Computed values

r2SCAN meta-GGA predicts that WMoRu₃Ag₃ (space group Amm2) has a unit cell volume (Z = 2) of 246.5 Å³.
r2SCAN+rVV10 gives Hg3Au2S4 (space group C2/c) a unit cell volume of 876.6 Å³ and a number of formula units Z of 4.
PET-OMat-S+D3(BJ) (machine-learned potential) gives Au₅HCl₄ (space group I4/mmm) a cell volume of 478.4 Å³, a number of atoms in the cell of 20 and a volume per atom of 23.92 Å³.
DFT-LDA gives zirconium germanate (ZrGeO₄) (space group Cmmm) a conventional cell volume of 130.6 Å³ and a number of atoms in the cell of 12.
r2SCAN+D4 predicts that InAl₄P₃As₂ (space group Imm2) has a unit cell volume of 444.1 Å³ and a number of formula units Z of 2.
DFT (PBEsol) gives PZT 50/50 (Pb₂ZrTiO₆) (space group R3m) a cell volume V (hexagonal axes) of 399.6 Å³ and a number of atoms in the cell of 30.
rev-vdW-DF2 gives CsBiF₄ (space group P2₁) a unit-cell volume of 277.6 Å³, a number of formula units Z of 2 and a volume per atom of 23.13 Å³.
DFT (PBE) gives rock-salt lanthanum phosphide a cell volume (8 atoms) of 221.8 Å³.